According to r²SCAN, MoPt2-type Ni₂V (biaxial ε_∥ = +1.6%, (010) plane) has a N(E) within ~0.2 eV of E_F of 0.838 states/eV per atom, a Fermi-surface average of v_F of 3.418 10⁵ m/s, a strain energy per atom of 3.233 meV atom⁻¹ and an average in-plane stress (tensile positive) of 2.798 GPa.
According to SCAN+rVV10, Ti2V2C3 in R3m has a N(E) within ~0.2 eV of E_F of 0.434 states/eV per atom.
At the r²SCAN level, Al₃Ga₂N₃P₂ in R3m, rhombohedral (P = 5 GPa) shows a N(E) within ~0.2 eV of E_F of 0.063 states/eV per atom.
At the r²SCAN level, NiCoZr₂ in P2₁/m, monoclinic (biaxial ε_∥ = -0.5%, (001) plane) shows a N(E) within ~0.2 eV of E_F of 0.820 states/eV per atom, a strain energy per atom of 0.408 meV atom⁻¹ and an average in-plane stress (tensile positive) of -0.788 GPa.
According to MGGAC, AlCuAgPt in Pmmm, orthorhombic (shear strain of +1.5% between the [010] and [100] directions) has a N(E) within ~0.2 eV of E_F of 0.350 states/eV per atom and a Fermi-surface average of v_F of 7.575 10⁵ m/s.
According to r2SCAN+D3(BJ), 1T-NbS2 in P-3m1 has a N(E) within ~0.2 eV of E_F of 0.605 states/eV per atom and a Fermi-surface average of v_F of 4.477 10⁵ m/s.
According to GGA-PBEsol, Ni₂CaP₄ in I4/mmm, tetragonal has a N(E) within ~0.2 eV of E_F of 0.267 states/eV per atom, a modulus of rigidity (Hill average) of 45.02 GPa, an aggregate Young's modulus Y (VRH) of 119.9 GPa, a C11 of 220.2 GPa, a C12 of 68.56 GPa and a C13 of 82.61 GPa.
At the HSE06 level, CrMnAl in I4mm shows a N(E) within ~0.2 eV of E_F of 0.409 states/eV per atom and a Fermi-surface average of v_F of 4.168 10⁵ m/s.
According to HISS, CoNb in P2/m, monoclinic has a N(E) within ~0.2 eV of E_F of 0.605 states/eV per atom.
According to r²SCAN, Y₂Mg in I4/mmm, tetragonal has a N(E) within ~0.2 eV of E_F of 1.315 states/eV per atom and a Fermi-surface average of v_F of 2.112 10⁵ m/s.
At the r2SCAN+rVV10 level, Sn₂WSSe₅ in P3m1, trigonal shows a N(E) within ~0.2 eV of E_F of 0.193 states/eV per atom.
According to rSCAN, Ru₈Nb in I4/mmm, tetragonal has a N(E) within ~0.2 eV of E_F of 1.083 states/eV per atom.
According to r²SCAN, Nb₃Al in Immm, orthorhombic has a N(E) within ~0.2 eV of E_F of 0.911 states/eV per atom and a Fermi-surface average of v_F of 3.478 10⁵ m/s.
At the GGA-PBEsol level, Ti5Se4 in I4/m shows a N(E) within ~0.2 eV of E_F of 0.721 states/eV per atom.
According to HSE06, Lu₃YSb₂Se₂ in Cm, monoclinic (in the YLu₃Sb₂Te₂ lattice) has a N(E) within ~0.2 eV of E_F of 0.388 states/eV per atom.
At the r²SCAN level, W2V3C5 in P-6m2 shows a N(E) within ~0.2 eV of E_F of 0.679 states/eV per atom.
According to HSE12, niobium monoarsenide (NbAs) in P-6m2, hexagonal has a N(E) within ~0.2 eV of E_F of 0.134 states/eV per atom.
At the HISS level, Ca3Ag2Ga in P4/mmm (+1% biaxial strain in the (100) plane) shows a N(E) within ~0.2 eV of E_F of 0.526 states/eV per atom, a strain energy per atom of 1.097 meV atom⁻¹ and an average in-plane stress (tensile positive) of 0.695 GPa.
According to AM05, VZr₂Ti in F-43m, cubic has a N(E) within ~0.2 eV of E_F of 1.798 states/eV per atom, a Fermi-surface average of v_F of 3.001 10⁵ m/s, a spin polarization P close to the Fermi level of -8.04 % and a maximum spin magnetic moment on a single atom of 1.192 μ_B.
At the GGA-PBEsol level, NaCl-type zinc monoselenide shows a N(E) within ~0.2 eV of E_F of 0.341 states/eV per atom and a Fermi-surface average of v_F of 5.051 10⁵ m/s.
According to r2SCAN+SOC, WVP₂ in P-3m1, trigonal has a N(E) within ~0.2 eV of E_F of 0.442 states/eV per atom and a Fermi-surface average of v_F of 4.074 10⁵ m/s.
At the r2SCAN-L level, PtRu in Pm-3m, cubic shows a N(E) within ~0.2 eV of E_F of 1.461 states/eV per atom and a Fermi-surface average of v_F of 3.948 10⁵ m/s.
At the LAK level, RuTa₃ in Pm-3n, cubic shows a N(E) within ~0.2 eV of E_F of 0.613 states/eV per atom.
At the GGA-PBEsol level, PtSrGe₃ in I4mm, tetragonal (biaxial ε_∥ = -3%, (001) plane) shows a N(E) within ~0.2 eV of E_F of 0.284 states/eV per atom, a strain energy per atom of 13.96 meV atom⁻¹ and an average in-plane stress (tensile positive) of -3.949 GPa.